First-principles data

Cs2ZrMo3O12 (C2/c); r2SCAN; electron mass (along c) 0.81 m_e; electron mass (along b) 5.3 m_e
ordered Zr0.5Ti0.5O2 (I41/a); r2SCAN; electron mass (in the ab plane) 1.8 m_e
CdMnI4 (C2/m); r2SCAN+U+rVV10; electron mass (at 4° from c) 0.37 m_e; electron mass (along b) 0.54 m_e; electron mass (at 4° from the normal to the bc plane) 2.4 m_e
Cs2CdO2 (C2/m); r2SCAN+rVV10; electron mass (at 21° from the normal to the ab plane) 0.29 m_e; electron mass (along [10−1]) 0.68 m_e; electron mass (along b) 0.90 m_e
Na2GaAlSe4 (I-4); r2SCAN+rVV10; electron mass (in the ab plane) 0.25 m_e; electron mass (along c) 0.27 m_e
Tl2ICl (R3m); r2SCAN+rVV10; electron mass (in the ab plane) 0.50 m_e; electron mass (along c) 0.66 m_e
SrGeP2 (C2/c); r2SCAN; electron mass (at 9° from a) 0.34 m_e; electron mass (along b) 0.38 m_e; electron mass (at 9° from the normal to the ab plane) 4.2 m_e
NaCr(SO4)2 (C2/m); r2SCAN+U; electron mass (along b) 4.7 m_e; electron mass (at 3° from a) 49 m_e
K2LiTaO4 (I-4); r2SCAN; electron mass (in the ab plane) 0.57 m_e; electron mass (along c) 0.65 m_e
SrCd2Br6·8H2O (P21212); r2SCAN+rVV10; electron mass (along a) 0.33 m_e; electron mass (along b) 0.47 m_e; electron mass (along c) 0.48 m_e
Rb2Li2NpTe4 (C2/m); r2SCAN+rVV10; electron mass (along b) 2.7 m_e; electron mass (at 8° from the normal to the bc plane) 7.2 m_e; electron mass (at 8° from c) 24 m_e
Nb3SI6Br (P3m1); r2SCAN+rVV10; electron mass (in the ab plane) 2.2 m_e; electron mass (along c) 0.78 m_e
Ca3SnSe4 (Cmmm); r2SCAN+rVV10; electron mass (along c) 0.35 m_e; electron mass (along a) 0.37 m_e; electron mass (along b) 0.84 m_e
CsTeSe3 (P21/c); r2SCAN+rVV10; electron mass (along b) 0.29 m_e; electron mass (at 10° from the normal to the ab plane) 0.57 m_e; electron mass (at 10° from a) 1.8 m_e
GdYS2F2 (P4mm); r2SCAN; electron mass (in the ab plane) 0.34 m_e; electron mass (along c) 1.0 m_e
K2Cd3F8 (C2/m); r2SCAN; electron mass (along b) 0.56 m_e; electron mass (along c) 0.57 m_e; electron mass (normal to the bc plane) 0.74 m_e
UCl4F (I4/m); r2SCAN+rVV10; electron mass (along c) 9.2 m_e
CsBeScSe3 (Cmcm); r2SCAN+rVV10; electron mass (along a) 0.45 m_e; electron mass (along c) 0.82 m_e; electron mass (along b) 11 m_e
(H3O)2LiTiF6 (C2/m); r2SCAN+U+rVV10; electron mass (at 9° from [10−1]) 40 m_e; electron mass (along b) 41 m_e
Ti4BCl6 (P-421m); r2SCAN+U; electron mass (along c) 1.4 m_e
K3SrCd2Cl9 (P-3m1); r2SCAN+rVV10; electron mass (in the ab plane) 0.35 m_e; electron mass (along c) 0.55 m_e
K3NiH5 (P4/mbm); r2SCAN; electron mass (in the ab plane) 1.5 m_e; electron mass (along c) 1.2 m_e
NaLi2BO3 (P21/c); r2SCAN; electron mass (at 23° from [101]) 0.62 m_e; electron mass (along b) 0.63 m_e; electron mass (at 13° from [10−1]) 0.83 m_e
CsSmSnS3 (P21/m); r2SCAN+rVV10; electron mass (along b) 0.20 m_e; electron mass (at 18° from [10−1]) 2.5 m_e; electron mass (at 2° from [101]) 2.9 m_e